We ran r²SCAN with HSE06 band edges on the Vac_{B} defect in Tm4O4(BO3)Cl (P2_1/c, #14) (at the chemical potential limit most favorable to the defect) and found that its energy of formation for net charge +2 with the electron chemical potential at the VBM is 1.64 eV, its energy of formation for net charge +1 with the electron chemical potential at the VBM is 2.17 eV, its energy of formation for net charge 0 with the electron chemical potential at the VBM is 3.60 eV, its energy of formation for net charge -1 with the electron chemical potential at the VBM is 5.63 eV, its energy of formation for net charge -2 with the electron chemical potential at the VBM is 8.98 eV and its energy of formation for net charge -3 with the electron chemical potential at the VBM is 11.52 eV.

When the Sr_{Ag} defect in AgNiSbS3 (P2_12_12_1, #19) (at the chemical potential limit most favorable to the defect) is calculated with r²SCAN with HSE06 band edges, the energy of formation for net charge +1 with the electron chemical potential at the VBM is 0.40 eV and the energy of formation for net charge 0 with the electron chemical potential at the VBM is 2.07 eV.

We ran r²SCAN with HSE06 band edges on Ba on Cs's site in Cs2ZrF6 (P-3m1) (in the growth that favours it most) (remark: further charges may be stable) and found that its energy of formation for net charge +1 with the electron chemical potential at the VBM is -6.53 eV, its energy of formation for net charge 0 with the electron chemical potential at the VBM is 0.58 eV and its energy of formation for net charge -1 with the electron chemical potential at the VBM is 10.35 eV.

We ran r²SCAN+rVV10 with HSE06 band edges on Nb on W's site in 2H-WSe2 (P63/mmc) (in the growth that favours it most) and found that its energy of formation for net charge 0 with the electron chemical potential at the VBM is 0.31 eV and its energy of formation for net charge -1 with the electron chemical potential at the VBM is 0.40 eV.